r²SCAN gives trigonal Nb3CoNi2Si3 (space group P3m1) an E_form of -0.2 eV/atom.
r²SCAN predicts that cubic CrMn2Zn (space group Fm-3m) has an E_form of -0.1 eV/atom.